Computed values

Q: What does OFR2 give for NpSi3 in P4/mmm, No. 123?
A: The total spin moment per formula unit is 0.00 μB.

Q: What does PBEsol give for Ba2Nb5O9 in P4/mmm, No. 123?
A: The total spin moment per formula unit is 0.00 μB.

Task: estimate the r2SCAN+rVV10 result for ZrCoBi in F-43m.
Answer: total spin moment per formula unit 0.00 μB

Task: estimate the r2SCAN+rVV10 result for LuSc2Tc in P4/mmm, No. 123.
Answer: total spin moment per formula unit 0.00 μB

Q: What does r2SCAN give for ZrMoO4 in Cmmm, No. 65?
A: The total spin moment per formula unit is 2.00 μB.

Task: estimate the HSE06 result for scheelite-type strontium molybdate(VI).
Answer: total spin moment per formula unit 0.00 μB

Task: estimate the HSE06 result for RuCo4Ag3 in P1, No. 1 (remark: another spin order may be lower).
Answer: total spin moment per formula unit 8.42 μB

Task: estimate the r2SCAN result for TiVMnC in I4mm, No. 107.
Answer: total spin moment per formula unit 0.31 μB